## CuAu2InO6 (C2/c)
r2SCAN+rVV10 results
bulk modulus B: 88 GPa

## Sc3IrGa5 (P-62m)
r²SCAN results
bulk modulus B: 110 GPa

## CaMg2In4 (I4/mmm)
r²SCAN results
bulk modulus B: 44 GPa

## Zr2O3S (Pcca)
r²SCAN results
bulk modulus B: 184 GPa

## ScPd4Pt (Cmmm)
r²SCAN results
bulk modulus B: 178 GPa

## fluorite-type CoSi2 (Fm-3m)
r²SCAN results
bulk modulus B: 198 GPa
experiment: CoSi2 (Fm-3m): bulk modulus 158 GPa (298 K, 660 A film on Si(100), from fitted C11 and C12, Brillouin scattering)

## Li2Ta3N5 (C2/m)
r²SCAN results
bulk modulus B: 250 GPa

## Zn4O3S (I-42m)
r²SCAN results
bulk modulus B: 126 GPa